DFT results

compound; space group; theory; average volume per atom [Å³/atom]
titanium orthosilicate (TiSiO4); Cmmm; PET-MAD-S 1.6 (machine-learned potential); 9
RhAsS; Pmn21; DFT-r2SCAN; 17
CuBa2O3; Immm; mBEEF; 17
MnGeO5B; P21/c; r2SCAN+U; 11
C28H22N4; P-1; r2SCAN+rVV10; 9
Al3InN4; P3m1; WC; 12
InB3P2Sb2; P3m1; HISS; 18
Al4NAs3; Amm2; r2SCAN+D4; 19